Crystal & Space group & System & Theory & Result & experimental value \\
\hline
Ti6CrSb2 & #189 & - & r2SCAN meta-GGA & E_hull 80 meV atom⁻¹; cohesive energy (E_coh) 4.39 eV/atom; electronic density of states at the Fermi level N(EF) 0.72 per eV per atom; Sommerfeld parameter γ from the bare DOS at EF 15.30 mJ/(mol K²); ρ 6.03 g cm⁻³; formation energy E_f calculated with spin–orbit coupling (SOC) -0.314 eV/atom & - \\
TiHfIr2 & P4/mmm & - & PBEsol+DMFT & electronic specific-heat coefficient γ 6.304 mJ/(mol K²) & - \\
Y6Fe3Ni & Cm & double counting: fixed, bands: r2scan, kelvin: 600 & r2SCAN+DMFT at 600 K with a fixed double counting & percentage of magnetic-ion-derived states at the poorer edge of the DMFT gap Eg, reported as 0 if Eg is zero or set by a wide band 0.00 %; electronic heat capacity coefficient by DMFT 74 mJ/(mol K²) & - \\
Rb2FeF5 & #62 & - & r2SCAN+U & isochoric heat capacity CV at T = 50 K 57.6 J/(mol K); isochoric heat capacity CV at T = 100 K 110.4 J/(mol K); isochoric heat capacity CV at T = 200 K 158.4 J/(mol K); isochoric heat capacity CV at T = 298 K 177.6 J/(mol K); isochoric heat capacity CV at T = 600 K 193.6 J/(mol K); isochoric heat capacity CV at T = 1000 K 196.8 J/(mol K) & - \\
TaNbAs2P2 & Cm & - & PET-OMAD-S (machine-learned potential) & minimum optical phonon frequency ω_min at the Γ point (imaginary modes negative) 130.1 1/cm; average linear thermal expansion coefficient at 300 K 6.399 ppm/°C; Gruneisen gamma at 300 K 1.189; CP(T = 300 K) 136.38 J/(mol K); S_298.15 160.80 J/(mol K) & - \\
Ti5Nb5Ge6 & #38 & - & r2SCAN meta-GGA & E_hull 46 meV atom⁻¹; cohesive energy (E_coh) 5.55 eV/atom; electronic density of states at the Fermi level N(EF) 0.68 per eV per atom; Sommerfeld parameter γ from the bare DOS at EF 25.6 mJ/(mol K²); ρ 7.27 g cm⁻³ & - \\
tetragonal Mg2TiO4 & - & - & r2SCAN meta-GGA & isochoric heat capacity CV at T = 50 K 7.0 J/(mol K); isochoric heat capacity CV at T = 100 K 35.0 J/(mol K); isochoric heat capacity CV at T = 200 K 93.8 J/(mol K); isochoric heat capacity CV at T = 298 K 126.7 J/(mol K); isochoric heat capacity CV at T = 600 K 160.3 J/(mol K); isochoric heat capacity CV at T = 1000 K 169.4 J/(mol K) & Mg2TiO4 (Fd-3m): heat capacity = 129 J/(mol K) (298 K) \\
Sc2Ir5ZnB2 & #127 & - & r2SCAN meta-GGA & E_hull 0.0 meV atom⁻¹; cohesive energy (E_coh) 6.60 eV/atom; electronic density of states at the Fermi level N(EF) 0.30 per eV per atom; Sommerfeld parameter γ from the bare DOS at EF 7.2 mJ/(mol K²); ρ 14.24 g cm⁻³; formation energy E_f calculated with spin–orbit coupling (SOC) -0.829 eV/atom & - \\
MoNi9Ge2 & #123 & - & r2SCAN meta-GGA & E_hull 40 meV atom⁻¹; cohesive energy (E_coh) 4.75 eV/atom; electronic density of states at the Fermi level N(EF) 0.79 per eV per atom; Sommerfeld parameter γ from the bare DOS at EF 22.3 mJ/(mol K²); ρ 9.48 g cm⁻³ & - \\
BaSnSb2 & #140 & - & r2SCAN+rVV10, harmonic & maximum phonon frequency (r2SCAN) 177 1/cm; entropy of lattice vibrations at 298 K at the r2SCAN level 186.4 J/(mol K); r2SCAN imaginary soft-mode frequency (most negative value, 0 if none) 0 1/cm; one-dimensional root-mean-square displacement of tin at 0 K from r2SCAN 0.0409 Å; Sn phonon band center from r2SCAN 116 1/cm; r²SCAN average force constant of tin 113 N/m & - \\
FePt3Zn & C2/c & - & r2SCAN meta-GGA & E_hull 52 meV atom⁻¹; cohesive energy (E_coh) 5.02 eV/atom; electronic density of states at the Fermi level N(EF) 0.46 per eV per atom; Sommerfeld parameter γ from the bare DOS at EF 5.40 mJ/(mol K²); ρ 16.26 g cm⁻³; formation energy E_f calculated with spin–orbit coupling (SOC) -0.362 eV/atom & - \\
Sr4Au2O & I4/mmm & - & r2SCAN meta-GGA & E_hull 72 meV atom⁻¹; cohesive energy (E_coh) 3.68 eV/atom; electronic density of states at the Fermi level N(EF) 0.37 per eV per atom; Sommerfeld parameter γ from the bare DOS at EF 6.09 mJ/(mol K²); ρ 6.32 g cm⁻³; formation energy E_f calculated with spin–orbit coupling (SOC) -1.279 eV/atom & - \\
ZrAtBr2 & #40 & - & r2SCAN+rVV10 & E_hull 9 meV atom⁻¹; electronic density of states at the Fermi level N(EF) 0.11 per eV per atom; Sommerfeld parameter γ from the bare DOS at EF 1.00 mJ/(mol K²); ρ 5.56 g cm⁻³; formation energy E_f calculated with spin–orbit coupling (SOC) -1.281 eV/atom & - \\
Ta5VAu2 & #115 & - & PBEsol+DMFT & electronic specific-heat coefficient γ 61.888 mJ/(mol K²) & - \\
Li3Ce2MnS6 & #12 & - & r2SCAN meta-GGA & E_hull 36 meV atom⁻¹; cohesive energy (E_coh) 4.55 eV/atom; electronic density of states at the Fermi level N(EF) 0.83 per eV per atom; Sommerfeld parameter γ from the bare DOS at EF 23.5 mJ/(mol K²); ρ 3.72 g cm⁻³ & - \\
HfMnB4 & Cmmm & - & r2SCAN meta-GGA & E_hull 34 meV atom⁻¹; cohesive energy (E_coh) 6.40 eV/atom; electronic density of states at the Fermi level N(EF) 0.24 per eV per atom; Sommerfeld parameter γ from the bare DOS at EF 3.42 mJ/(mol K²); ρ 8.74 g cm⁻³; formation energy E_f calculated with spin–orbit coupling (SOC) -0.668 eV/atom & - \\
InOCl & #59 & - & r2SCAN+rVV10 & isochoric heat capacity CV at T = 50 K 16.2 J/(mol K); isochoric heat capacity CV at T = 100 K 34.5 J/(mol K); isochoric heat capacity CV at T = 200 K 55.2 J/(mol K); isochoric heat capacity CV at T = 298 K 63.9 J/(mol K); isochoric heat capacity CV at T = 600 K 71.7 J/(mol K); isochoric heat capacity CV at T = 1000 K 73.5 J/(mol K) & - \\
Cu2AuBr4 & P-42m & - & r2SCAN+rVV10 & E_hull 133 meV atom⁻¹; cohesive energy (E_coh) 2.80 eV/atom; electronic density of states at the Fermi level N(EF) 0.78 per eV per atom; Sommerfeld parameter γ from the bare DOS at EF 12.88 mJ/(mol K²); ρ 5.94 g cm⁻³; formation energy E_f calculated with spin–orbit coupling (SOC) -0.219 eV/atom & - \\
Bi3SbS6 & #11 & - & r2SCAN+rVV10 & isochoric heat capacity CV at T = 50 K 92 J/(mol K); isochoric heat capacity CV at T = 100 K 166 J/(mol K); isochoric heat capacity CV at T = 200 K 221 J/(mol K); isochoric heat capacity CV at T = 298 K 236 J/(mol K); isochoric heat capacity CV at T = 600 K 246 J/(mol K); isochoric heat capacity CV at T = 1000 K 248 J/(mol K) & - \\
Ni3Sb & #194 & at 10 GPa & PBEsol+DMFT & electronic specific-heat coefficient γ 10.340 mJ/(mol K²) & - \\
Ni9GeSb2 & P4/mmm & -3% uniaxial strain along [001] & PBEsol+DMFT & electronic specific-heat coefficient γ 24.64 mJ/(mol K²) & - \\
delafossite LaCuO2 & #166 & - & r2SCAN meta-GGA & isochoric heat capacity CV at T = 50 K 23.6 J/(mol K); isochoric heat capacity CV at T = 100 K 47.2 J/(mol K); isochoric heat capacity CV at T = 200 K 72.4 J/(mol K); isochoric heat capacity CV at T = 298 K 84.0 J/(mol K); isochoric heat capacity CV at T = 600 K 94.8 J/(mol K); isochoric heat capacity CV at T = 1000 K 98.0 J/(mol K) & - \\
PdSe2 & #166 & - & r2SCAN+rVV10 & E_hull 38 meV atom⁻¹; cohesive energy (E_coh) 3.57 eV/atom; electronic density of states at the Fermi level N(EF) 0.21 per eV per atom; Sommerfeld parameter γ from the bare DOS at EF 1.53 mJ/(mol K²); ρ 6.67 g cm⁻³ & PdSe2 (distorted pyrite-type orthorhombic, Pbca): density = 6.77 g/cm³ \\
Ni3In with Ga on 1 of 6 In sites & - & - & r2SCAN meta-GGA & volume change on formation from the elements -12.4 %; energy of formation ΔEf -0.0819 eV/atom; energy relative to competing phases 0.057 eV/atom & - \\
Ba3Sr4O7 & #166 & - & r2SCAN, harmonic, at constant volume & r2SCAN harmonic phonon heat capacity at 298 K 321 J/(mol K) & - \\
BaCa2Mg9 & #166 & - & r2SCAN meta-GGA & E_hull 6 meV atom⁻¹; cohesive energy (E_coh) 1.90 eV/atom; electronic density of states at the Fermi level N(EF) 0.65 per eV per atom; Sommerfeld parameter γ from the bare DOS at EF 18.4 mJ/(mol K²); ρ 2.10 g cm⁻³ & - \\
MnNi4Ga & C2/m & - & r2SCAN meta-GGA & E_hull 71 meV atom⁻¹; cohesive energy (E_coh) 4.33 eV/atom; electronic density of states at the Fermi level N(EF) 0.65 per eV per atom; Sommerfeld parameter γ from the bare DOS at EF 9.18 mJ/(mol K²); ρ 8.75 g cm⁻³ & - \\
CaSO4 & I41/amd & - & a learned potential, harmonic, on a structure that the potential relaxed and DFT didn't & upper edge divided by lower edge of the lowest-frequency gap in the phonon spectrum computed with a machine-learning force field (1 without a gap) 1.13; ZPE (MLIP) 94.6 meV atom⁻¹; MLIP vibrational entropy S_vib at 298 K 98.4 J/(mol K) & CaSO4 (anhydrite (insoluble), Cmcm): standard entropy = 25.5 cal/(mol K) (298 K) \\
PmScSiO5 & P-1 & - & PET-OMat, harmonic, at constant volume, on a structure that the potential relaxed and DFT didn't & harmonic phonon heat capacity at 298 K calculated with a machine-learned potential 145.6 J/(mol K) & - \\
KCuS2 & Cmcm & element: Cu & r2SCAN, harmonic & ratio of upper to lower edge energy of the lowest-energy phonon gap with the r2SCAN meta-GGA (taken as 1 if gapless) 1.29; DFT-r2SCAN zero point energy 34.7 meV atom⁻¹; entropy of lattice vibrations at 298 K at the r2SCAN level 139.2 J/(mol K); Cu phonon band center from r2SCAN 204 1/cm; r²SCAN average force constant of copper 225 N/m; one-dimensional root-mean-square displacement of copper at 0 K from r2SCAN 0.0494 Å & - \\
(11-20)-oriented VZrCN surface & #166 & 6.2 Å film & PBEsol+DMFT & electronic specific-heat coefficient γ 7.616 mJ/(mol K²) & - \\
Mg2Al2Se5 & P-3m1 & - & r2SCAN+rVV10 & S_vib at 50 K 28.8 J/(mol K); S_vib at 100 K 92.7 J/(mol K); S_vib at 200 K 203.4 J/(mol K); S_vib at 298 K 281.7 J/(mol K); S_vib at 600 K 431.1 J/(mol K); S_vib at 1000 K 543.6 J/(mol K) & - \\